Calculated properties

SrVZnF6 (P312) was studied in r2SCAN+D3(BJ), where its largest spin moment on one atom equals 2.426 μB.

Within DFT-r2SCAN, ThTc2 (P63/mmc) is found to have a states at Fermi level with spin-orbit coupling of 0.73 per eV per atom.

Ba2AgCuBi2 (P-6m2) was studied in DFT-PBEsol, where its formation energy equals -0.60 eV/atom.

Within DFT-r2SCAN, Mn4AuSiC2 (P-6m2) is found to have a states at the Fermi level of 0.35 per eV per atom.